Computed values

With optB88-vdW, we obtain for K4PdPtH4 in Cmmm, #65 a formation energy per atom of -0.36 eV atom⁻¹.
With r2SCAN meta-GGA, we obtain for La8Au2C in C2/m, #12 (remark: metallic, and in good metals electrons carry most of the heat) a bulk-to-shear modulus ratio of 1.86, a longitudinal wave velocity of 2.57 km s⁻¹, a transverse wave speed cT of 1.44 km s⁻¹, an average acoustic velocity of 1.60 km s⁻¹, a T_Debye of 150 K and a minimum lattice thermal conductivity of 0.30 W/mK.
With r2SCAN+U, we obtain for Li2AcPuF8 in I-4 a magnetisation μ0M of 0.35 T.
With r2SCAN meta-GGA, we obtain for LaC2IO6 in C2/c, #15 (at 300 K) a frequency at which the normalised accumulated lattice thermal conductivity for 100 nm crystallites reaches 50% of 55 1/cm.